DFT results

PrPS4 (space group I41/acd)
functional: r2SCAN meta-GGA
cell volume V (Z = 16): 2371 Å³
volume per atom: 24.70 Å³

B2 LaMg
functional: DFT (PBE)
volume of the conventional unit cell: 62.44 Å³
number of formula units Z: 1
volume per atom: 31.22 Å³

IrPtNi₂Si₄ (space group Pm)
functional: DFT (PBE)
unit cell volume (8 atoms): 109.5 Å³
volume per atom: 13.69 Å³

ZrSn₂Se₆ (space group R-3)
functional: HSE06+D3(BJ)
unit cell volume (hexagonal axes, Z = 3): 668.2 Å³

CoCuAl₂ (space group Cmmm)
functional: SevenNet-l3i5 (machine-learned potential)
cell volume: 351.0 Å³
number of formula units Z: 6

rock-salt GeSe
functional: r2SCAN meta-GGA
conventional cell volume (Z = 4): 177.1 Å³

BaCaCl₈ (space group P-1)
functional: r2SCAN+rVV10
unit cell volume: 284.9 Å³
number of formula units Z: 1

Na₂TlPS₄ (space group I-42m)
functional: SevenNet-l3i5 (machine-learned potential)
cell volume (16 atoms): 412.0 Å³
volume per atom: 25.75 Å³

NbMnGa (space group P-62m)
functional: r2SCAN meta-GGA
unit cell volume: 140.8 Å³
number of atoms in the cell: 9

Al4SeS3Cl4 (space group P3m1)
functional: r2SCAN+D3(BJ)
volume of the conventional unit cell (12 atoms): 286.6 Å³

ordered Cd₀.₂Hg₀.₂Zn₀.₆S₀.₆Te₀.₄ (space group Cm)
functional: DFT (PBEsol)
unit cell volume: 490.5 Å³
number of atoms in the cell: 20

YInS₂ (space group P6₃/mmc)
functional: DFT (PBEsol)
cell volume: 195.5 Å³
number of atoms in the cell: 8

Rb2LaBiTe3S (space group Pm)
functional: CAM-B3LYP
volume of the conventional unit cell: 311.2 Å³
number of formula units Z: 1

RuNiSi₂ (space group Pmc2₁)
functional: DFT (PBE)
unit-cell volume (8 atoms): 103.7 Å³

rock-salt CaSe (space group Fm-3m)
functional: SevenNet-l3i5+D3(BJ) (machine-learned potential)
unit-cell volume: 203.3 Å³
number of formula units Z: 4
volume per atom: 25.41 Å³

Y₂BiS (space group R-3m)
functional: r2SCAN meta-GGA
unit cell volume (hexagonal axes, Z = 3): 312.2 Å³

Sc4Se5S (space group C2/m)
functional: r2SCAN+rVV10
conventional cell volume: 467.6 Å³
number of formula units Z: 2

HfGeSi₂O₈ (space group C222)
functional: r2SCAN meta-GGA
volume of the unit cell: 248.6 Å³
number of formula units Z: 2
volume per atom: 10.36 Å³

PdAuAgIn (space group Pmmm)
functional: PET-OMat-S (machine-learned potential)
unit cell volume (Z = 1): 71.69 Å³

Ca₂PdZn₂ (space group C2/m)
functional: SG4
cell volume V: 214.5 Å³
number of formula units Z: 2

Cs₃SO₄Cl (space group P-43m)
functional: r2SCAN+rVV10
volume of the unit cell: 246.0 Å³
number of formula units Z: 1

KGaSiS₄ (space group C2)
functional: HSE06 hybrid DFT
unit cell volume: 1095 Å³
number of formula units Z: 6

Ti(HPO₃)₂ (space group P-3)
functional: r2SCAN+U+rVV10
cell volume: 125.2 Å³
number of formula units Z: 1

ordered Si₀.₅Sn₀.₅ (space group P3m1)
functional: GFN1-xTB (tight binding)
conventional cell volume (10 atoms): 275.0 Å³

Ti₃Ge (space group Fm-3m)
functional: r2SCAN meta-GGA
cell volume V (16 atoms): 255.4 Å³

Lu5Bi3 (space group P63/mcm)
functional: r2SCAN meta-GGA
volume of the unit cell (Z = 2): 429.8 Å³
volume per atom: 26.86 Å³

Ba(N3)Cl (space group P21/m)
functional: r2SCAN meta-GGA
unit cell volume (Z = 2): 194.4 Å³

PtRuNi2Si2 (space group P4mm)
functional: DFT (PBEsol)
volume of the unit cell (6 atoms): 73.33 Å³

ZrGe₂SiO₈ (space group Cmm2)
functional: DFT-LDA
unit cell volume (24 atoms): 234.2 Å³

VS₂ (space group R3m)
functional: r2SCAN+D3(BJ)-ATM
conventional cell volume (hexagonal axes, 9 atoms): 158.5 Å³
volume per atom: 17.61 Å³

LaFeI5Br (space group P1)
functional: r2SCAN+U+rVV10
unit cell volume: 317.6 Å³
number of atoms in the cell: 8
volume per atom: 39.70 Å³

Sr₂CuO₄ (space group I4/mmm)
functional: r2SCAN+rVV10
cell volume V (14 atoms): 179.6 Å³